Calculated properties

crystal  symmetry  measured  theory  result
Zn₅Zr  Cmmm, No. 65  -  r²SCAN  distance to the convex hull 61 meV atom⁻¹; E_coh per atom 2.37 eV per atom; electronic DOS g(EF) 0.34 per eV per atom; unenhanced Sommerfeld coefficient γ 4.86 mJ/(mol K²); crystal density 7.40 g/cc
L12 Al₃Sc  -  density 3.032 g/cm³ (X-ray density)  r²SCAN  distance to the convex hull 0.0 meV atom⁻¹; E_coh per atom 4.18 eV per atom; electronic DOS g(EF) 0.30 per eV per atom; unenhanced Sommerfeld coefficient γ 2.80 mJ/(mol K²); crystal density 3.06 g/cc
SnNbSb  Fddd, No. 70  -  r²SCAN  distance to the convex hull 20 meV atom⁻¹; E_coh per atom 4.30 eV per atom; electronic DOS g(EF) 0.37 per eV per atom; unenhanced Sommerfeld coefficient γ 2.64 mJ/(mol K²); crystal density 8.31 g/cc; formation energy with SOC -0.214 eV per atom
Cu₂Pd₆Sb  C2/m, No. 12  -  r²SCAN  distance to the convex hull 67 meV atom⁻¹; E_coh per atom 4.07 eV per atom; electronic DOS g(EF) 0.44 per eV per atom; unenhanced Sommerfeld coefficient γ 9.27 mJ/(mol K²); crystal density 10.99 g/cc; formation energy with SOC -0.183 eV per atom
BaPd5As2  Immm  -  r²SCAN  distance to the convex hull 27 meV atom⁻¹; E_coh per atom 4.15 eV per atom; electronic DOS g(EF) 0.66 per eV per atom; unenhanced Sommerfeld coefficient γ 12.56 mJ/(mol K²); crystal density 8.98 g/cc
IrZn3  I4/mmm  -  r²SCAN  distance to the convex hull 10 meV atom⁻¹; E_coh per atom 3.15 eV per atom; electronic DOS g(EF) 0.31 per eV per atom; unenhanced Sommerfeld coefficient γ 2.92 mJ/(mol K²); crystal density 11.88 g/cc; formation energy with SOC -0.254 eV per atom
L21 AlTiZr₂  -  -  r²SCAN  distance to the convex hull 69 meV atom⁻¹; E_coh per atom 5.15 eV per atom; electronic DOS g(EF) 0.76 per eV per atom; unenhanced Sommerfeld coefficient γ 7.20 mJ/(mol K²); crystal density 5.30 g/cc
Ga₂PdRhCa  I-4m2, No. 119  -  r²SCAN  distance to the convex hull 8 meV atom⁻¹; E_coh per atom 4.23 eV per atom; electronic DOS g(EF) 0.37 per eV per atom; unenhanced Sommerfeld coefficient γ 4.40 mJ/(mol K²); crystal density 7.05 g/cc
Ca3Pd3Pt  Cmcm  -  r²SCAN  distance to the convex hull 72 meV atom⁻¹; E_coh per atom 4.18 eV per atom; electronic DOS g(EF) 0.42 per eV per atom; unenhanced Sommerfeld coefficient γ 6.93 mJ/(mol K²); crystal density 6.91 g/cc; formation energy with SOC -0.700 eV per atom
Ca2Au4Zn3Ga  P-4m2  -  r²SCAN  distance to the convex hull 28 meV atom⁻¹; E_coh per atom 3.05 eV per atom; electronic DOS g(EF) 0.38 per eV per atom; unenhanced Sommerfeld coefficient γ 8.9 mJ/(mol K²); crystal density 9.34 g/cc; formation energy with SOC -0.554 eV per atom
SnZrSe₄  Pmn2₁, No. 31  -  r2SCAN+rVV10  distance to the convex hull 65 meV atom⁻¹; E_coh per atom 4.32 eV per atom; electronic DOS g(EF) 0.16 per eV per atom; unenhanced Sommerfeld coefficient γ 2.22 mJ/(mol K²); crystal density 5.52 g/cc; formation energy with SOC -0.940 eV per atom
AlMnAg₂S₄  I-4, No. 82  -  r²SCAN  distance to the convex hull 47 meV atom⁻¹; E_coh per atom 3.77 eV per atom; electronic DOS g(EF) 0.44 per eV per atom; unenhanced Sommerfeld coefficient γ 8.40 mJ/(mol K²); crystal density 4.11 g/cc
PdBaN  P4₂/mmc, No. 131  -  r²SCAN  distance to the convex hull 125 meV atom⁻¹; E_coh per atom 4.18 eV per atom; electronic DOS g(EF) 0.42 per eV per atom; unenhanced Sommerfeld coefficient γ 2.94 mJ/(mol K²); crystal density 6.80 g/cc
ordered BaZn₃Ga₀.₅Al₀.₅  C2/m, No. 12  -  r²SCAN  distance to the convex hull 91 meV atom⁻¹; E_coh per atom 2.16 eV per atom; electronic DOS g(EF) 0.46 per eV per atom; unenhanced Sommerfeld coefficient γ 5.35 mJ/(mol K²); crystal density 5.57 g/cc
Ti₄Hf₂N₃S₃  C2/c, No. 15  -  r²SCAN  distance to the convex hull 83 meV atom⁻¹; E_coh per atom 6.28 eV per atom; electronic DOS g(EF) 0.42 per eV per atom; unenhanced Sommerfeld coefficient γ 12.0 mJ/(mol K²); crystal density 7.31 g/cc; formation energy with SOC -1.725 eV per atom
NiBaGe₃  Cmcm, No. 63  -  r²SCAN  distance to the convex hull 43 meV atom⁻¹; E_coh per atom 4.11 eV per atom; electronic DOS g(EF) 0.42 per eV per atom; unenhanced Sommerfeld coefficient γ 4.90 mJ/(mol K²); crystal density 6.71 g/cc
Au₄CuY₅  P4/mmm, No. 123  -  r²SCAN  distance to the convex hull 38 meV atom⁻¹; E_coh per atom 4.60 eV per atom; electronic DOS g(EF) 0.51 per eV per atom; unenhanced Sommerfeld coefficient γ 12.1 mJ/(mol K²); crystal density 9.51 g/cc; formation energy with SOC -0.800 eV per atom
Al₂AuPd₉  P4/mmm, No. 123  -  r²SCAN  distance to the convex hull 35 meV atom⁻¹; E_coh per atom 4.39 eV per atom; electronic DOS g(EF) 0.77 per eV per atom; unenhanced Sommerfeld coefficient γ 21.7 mJ/(mol K²); crystal density 11.27 g/cc; formation energy with SOC -0.433 eV per atom
PaCe₂Ba₃P₆  C2/m, No. 12  -  r2SCAN+rVV10  distance to the convex hull 0.0 meV atom⁻¹; E_coh per atom 5.10 eV per atom; electronic DOS g(EF) 0.89 per eV per atom; unenhanced Sommerfeld coefficient γ 25.2 mJ/(mol K²); crystal density 5.34 g/cc; formation energy with SOC -1.478 eV per atom
Eu3AsBr3  Pm-3m  -  r2SCAN+rVV10  distance to the convex hull 4 meV atom⁻¹; E_coh per atom 4.14 eV per atom; electronic DOS g(EF) 0.09 per eV per atom; unenhanced Sommerfeld coefficient γ 1.47 mJ/(mol K²); crystal density 5.70 g/cc
Rh₃SrC  Pm-3m, No. 221  -  r²SCAN  distance to the convex hull 59 meV atom⁻¹; E_coh per atom 5.25 eV per atom; electronic DOS g(EF) 0.63 per eV per atom; unenhanced Sommerfeld coefficient γ 7.40 mJ/(mol K²); crystal density 9.09 g/cc
Tb2AlGe3  Pnma  -  r²SCAN  distance to the convex hull 3 meV atom⁻¹; electronic DOS g(EF) 0.36 per eV per atom; unenhanced Sommerfeld coefficient γ 5.04 mJ/(mol K²); crystal density 7.37 g/cc
Zn₄AuCu₁₅  P4/mmm, No. 123  -  r²SCAN  distance to the convex hull 5 meV atom⁻¹; E_coh per atom 3.45 eV per atom; electronic DOS g(EF) 0.26 per eV per atom; unenhanced Sommerfeld coefficient γ 12.4 mJ/(mol K²); crystal density 9.65 g/cc; formation energy with SOC -0.067 eV per atom
PuCe₂N₂Te₂  C2/m, No. 12  -  r²SCAN  distance to the convex hull 3 meV atom⁻¹; E_coh per atom 5.35 eV per atom; electronic DOS g(EF) 0.52 per eV per atom; unenhanced Sommerfeld coefficient γ 8.61 mJ/(mol K²); crystal density 7.92 g/cc; formation energy with SOC -1.748 eV per atom
Fe₂Y₂O₇  Fd-3m, No. 227  -  r2SCAN+U  distance to the convex hull 33 meV atom⁻¹; electronic DOS g(EF) 0.17 per eV per atom; unenhanced Sommerfeld coefficient γ 4.4 mJ/(mol K²); crystal density 5.30 g/cc
MnPd2Pt8  C2/m  -  r²SCAN  distance to the convex hull 9 meV atom⁻¹; E_coh per atom 5.38 eV per atom; electronic DOS g(EF) 1.18 per eV per atom; unenhanced Sommerfeld coefficient γ 30.7 mJ/(mol K²); crystal density 18.28 g/cc; formation energy with SOC -0.198 eV per atom
SnTa₂  I4/mmm, No. 139  -  r²SCAN  distance to the convex hull 41 meV atom⁻¹; E_coh per atom 6.43 eV per atom; electronic DOS g(EF) 0.37 per eV per atom; unenhanced Sommerfeld coefficient γ 2.64 mJ/(mol K²); crystal density 14.03 g/cc; formation energy with SOC -0.045 eV per atom
Cd₂PtCa  Pnma, No. 62  -  r²SCAN  distance to the convex hull 7 meV atom⁻¹; E_coh per atom 3.10 eV per atom; electronic DOS g(EF) 0.46 per eV per atom; unenhanced Sommerfeld coefficient γ 4.32 mJ/(mol K²); crystal density 8.53 g/cc; formation energy with SOC -0.600 eV per atom
GaZn₈Au₄  Pmm2, No. 25  -  r²SCAN  distance to the convex hull 105 meV atom⁻¹; E_coh per atom 2.27 eV per atom; electronic DOS g(EF) 0.26 per eV per atom; unenhanced Sommerfeld coefficient γ 8.1 mJ/(mol K²); crystal density 10.59 g/cc; formation energy with SOC -0.100 eV per atom
Mo2Cr3B4  P21/c  -  r²SCAN  distance to the convex hull 11 meV atom⁻¹; E_coh per atom 5.58 eV per atom; electronic DOS g(EF) 0.58 per eV per atom; unenhanced Sommerfeld coefficient γ 12.24 mJ/(mol K²); crystal density 7.58 g/cc
Zn₆Cu₅Pd  Cmmm, No. 65  -  r²SCAN  distance to the convex hull 13 meV atom⁻¹; E_coh per atom 2.88 eV per atom; electronic DOS g(EF) 0.26 per eV per atom; unenhanced Sommerfeld coefficient γ 7.3 mJ/(mol K²); crystal density 8.86 g/cc
SrTcMnP2  I-4m2  -  r²SCAN  distance to the convex hull 12 meV atom⁻¹; E_coh per atom 4.52 eV per atom; electronic DOS g(EF) 0.35 per eV per atom; unenhanced Sommerfeld coefficient γ 4.15 mJ/(mol K²); crystal density 5.40 g/cc